{"formula": "LaSiP3", "sg": "Pna2_1, #33", "case": "temperature: 300", "xc": "hybrid DFT (HSE06)", "c-axis κl at T = 300 K obtained by solving the BTE at the HSE06 level [W/(m K)]": 8.80}
{"formula": "CdZn4S5", "sg": "I-4", "case": "temperature: 300", "xc": "hybrid DFT (HSE06)", "c-axis κl at T = 300 K obtained by solving the BTE at the HSE06 level [W/(m K)]": 14.83}
{"formula": "CaSi2B2O8", "sg": "P-3, #147", "case": "temperature: 300", "xc": "hybrid DFT (HSE06)", "c-axis κl at T = 300 K obtained by solving the BTE at the HSE06 level [W/(m K)]": 7.91}